Formula; Symmetry; Functional; Remark; Result
ZnMg2S3; Cc, monoclinic; r²SCAN; signs depend on the cell's orientation; "Pockels coefficient (r51) -0.26 pm/V; Pockels coefficient (r13) -0.23 pm/V; Pockels coefficient (r31) 0.02 pm/V; Pockels coefficient (r53) -0.02 pm/V"
TiCaSi2O7; C2, monoclinic; r²SCAN; signs depend on the cell's orientation; "Pockels coefficient (r41) 6.65 pm/V; Pockels coefficient (r43) -3.78 pm/V; Pockels coefficient (r32) -3.75 pm/V; Pockels coefficient (r52) 2.26 pm/V; Pockels coefficient (r63) 2.11 pm/V; Pockels coefficient (r12) -1.94 pm/V"
Bi6Ca4O13; Amm2, orthorhombic; r²SCAN; signs depend on the cell's orientation; "Pockels coefficient (r51) -5.80 pm/V; Pockels coefficient (r23) -1.16 pm/V; Pockels coefficient (r33) -1.09 pm/V; Pockels coefficient (r42) 0.88 pm/V; Pockels coefficient (r13) -0.21 pm/V"
ZnMgTe2; Pmc2_1, orthorhombic; r2SCAN and r2SCAN+rVV10; signs depend on the cell's orientation; "Pockels coefficient (r33) -2.72 pm/V; Pockels coefficient (r23) 1.31 pm/V; Pockels coefficient (r42) 1.25 pm/V; Pockels coefficient (r13) 1.20 pm/V; Pockels coefficient (r51) 1.04 pm/V"